Simulation summary

orthorhombic Y2W3O12 (Pbcn) | r²SCAN | conduction-band effective mass along b: 1.1 m0 | m_e* along c: 1.2 m0 | electron mass parallel to the a-axis: 15 m0
Cs2MnP4O12 (P21/c) | r2SCAN+U | electron effective mass m_e* at 11° from a: 0.48 m0 | m_e* at 11° from the ab-plane normal: 0.51 m0 | conduction-band effective mass along b: 0.52 m0
mercury uranium chloride (HgUCl4) (C2/c) | r2SCAN+rVV10 | electron effective mass at 4° from the normal to the bc plane: 29 m0 | electron effective mass at 4° from the c axis: 40 m0
indium tin sulfide (InSnS3) (P-31m) | r2SCAN+rVV10 | in-plane electron effective mass m*_ab: 0.17 m0 | m_e* along c: 0.28 m0